orthorhombic CoY₂BaO₅ (Pnma, no. 62); r²SCAN+U (remark: has imaginary modes); phonon ω_min (imaginary modes negative): -120 1/cm; maximum phonon wavenumber: 611 1/cm
tetragonal NbCu₃O₄ (I4̄2m, no. 121); r²SCAN (remark: has imaginary modes); phonon ω_min (imaginary modes negative): -78 1/cm
trigonal Sn₇Mg₁₂Sr₂ (P3̄, no. 147); r²SCAN (remark: has imaginary modes); phonon ω_min (imaginary modes negative): -33 1/cm
rhombohedral TlSn₂P₃O₁₂ (R3̄c, no. 167); r²SCAN (remark: has imaginary modes); phonon ω_min (imaginary modes negative): -74 1/cm; maximum phonon wavenumber: 1218 1/cm; frequency of the uppermost LO branch as q → 0: 1218 1/cm
trigonal Mo₂ScKO₈ (P3̄m1, no. 164); r²SCAN (remark: has imaginary modes); phonon ω_min (imaginary modes negative): -36 1/cm; maximum phonon wavenumber: 991 1/cm
tetragonal RuTa; r²SCAN (remark: has imaginary modes); phonon ω_min (imaginary modes negative): -145 1/cm; maximum phonon wavenumber: 233 1/cm
tetragonal BiYO₄ (I4₁/a, no. 88); r²SCAN (remark: has imaginary modes); phonon ω_min (imaginary modes negative): -25 1/cm; maximum phonon wavenumber: 660 1/cm; frequency of the uppermost LO branch as q → 0: 651 1/cm
tetragonal Sr₄GeSe₅ (I4, no. 79); r²SCAN+rVV10 (remark: has imaginary modes); phonon ω_min (imaginary modes negative): -22 1/cm; maximum phonon wavenumber: 220 1/cm; frequency of the uppermost LO branch as q → 0: 220 1/cm
AcUN3 (Pm-3m); r²SCAN (remark: has imaginary modes); phonon ω_min (imaginary modes negative): -209 1/cm; maximum phonon wavenumber: 861 1/cm; frequency of the uppermost LO branch as q → 0: 755 1/cm
monoclinic CsO₂ (C2/m, no. 12); r²SCAN (remark: has imaginary modes); phonon ω_min (imaginary modes negative): -38 1/cm
monoclinic Ag₃Na₄Cl₈ (C2/m, no. 12); r²SCAN (remark: has imaginary modes); phonon ω_min (imaginary modes negative): -28 1/cm
tetragonal MnNaK₂F₆ (I4/mmm, no. 139); r²SCAN+U (remark: has imaginary modes); phonon ω_min (imaginary modes negative): -49 1/cm; maximum phonon wavenumber: 638 1/cm; frequency of the uppermost LO branch as q → 0: 638 1/cm